PBEsol predicts that orthorhombic K2PdS2 (space group Immm) has a cell volume V of 234.3 Å³ and a number of formula units Z of 2. SevenNet-l3i5 (machine-learned potential) gives monoclinic Zr2CrWN4 (space group C2/m) a cell volume V of 173.3 Å³, a number of formula units Z of 2 and a volume per atom of 10.83 Å³. PET-OMAD-S (machine-learned potential) predicts that PtS-type platinum(II) oxide has a cell volume V of 50.66 Å³ and a number of atoms in the cell of 4. r2SCAN+rVV10 predicts that WMo3SeTe7 (space group Pm) has a cell volume V of 307.2 Å³ and a number of formula units Z of 1. PBEsol gives cubic GaB3P4 (space group P-43m) a cell volume V of 108.0 Å³ and a number of atoms in the cell of 8. HSE06 predicts that Ag2SiTeSe2 (space group Cmc21) has a cell volume V of 646.2 Å³, a number of atoms in the cell of 24 and a volume per atom of 26.93 Å³. r2SCAN+rVV10 predicts that triclinic WTe4O5F20 (space group P-1) has a cell volume V (60 atoms) of 895.2 Å³. PET-OMATPES (a learned potential that was trained on r2SCAN), at its own relaxed structure and not DFT's predicts that orthorhombic BaBr2 (space group Pnma) has a cell volume V (12 atoms) of 414.0 Å³. PBE gives GeBi2Te4 (space group I-4m2) a cell volume V (Z = 2) of 476.0 Å³. PBEsol gives orthorhombic Mg2LaRh (space group Cmcm) a cell volume V (Z = 4) of 357.9 Å³ and a volume per atom of 22.37 Å³. PBE+D3 predicts that trigonal InGa2PSb2 (space group P3m1) has a cell volume V (6 atoms) of 171.5 Å³ and a volume per atom of 28.58 Å³. MACE-MPA-0 (machine-learned potential) predicts that tetragonal Au5Ag (space group P4/mmm) has a cell volume V of 108.3 Å³ and a number of formula units Z of 1. HSEsol predicts that HgZnSi2As4 (space group I-4) has a cell volume V of 354.4 Å³, a number of formula units Z of 2 and a volume per atom of 22.15 Å³. r2SCAN gives CaMn2N2 (space group I-4m2) a cell volume V (10 atoms) of 130.9 Å³. r2SCANh gives triclinic Cu4SiAs2P6 (space group P-1) a cell volume V (Z = 2) of 443.8 Å³. r2SCAN predicts that Mg5Pd4In4 (space group I4/m) has a cell volume V (Z = 2) of 513.8 Å³ and a volume per atom of 19.76 Å³. r2SCAN gives monoclinic Na2CaMgF6 (space group P2_1/c) a cell volume V (20 atoms) of 252.0 Å³. r2SCAN gives orthorhombic La6AgAl5 (space group Cmmm) a cell volume V (24 atoms) of 671.3 Å³. PBE gives rhombohedral GaInAsSb (space group R3m) a cell volume V (hexagonal axes) of 361.1 Å³ and a number of formula units Z of 3. MACE-MPA-0 (machine-learned potential) predicts that tetragonal BaFe2ZrO6 (space group P4/mmm) has a cell volume V (10 atoms) of 120.7 Å³. MACE-MPA-0 (machine-learned potential) gives tetragonal Ba2SrInN (space group P4/mmm) a cell volume V of 171.8 Å³, a number of atoms in the cell of 5 and a volume per atom of 34.35 Å³. HSE06+D3 gives rhombohedral ScZnAsO (space group R-3m) a cell volume V (hexagonal axes) of 360.7 Å³ and a number of formula units Z of 6. rVV10 predicts that trigonal Hf2TaMoS8 (space group P3m1) has a cell volume V of 250.6 Å³ and a number of atoms in the cell of 12. PET-OMAD-S (machine-learned potential) gives cubic Hf3ZrC (space group Pm-3m) a cell volume V of 92.54 Å³ and a number of atoms in the cell of 5.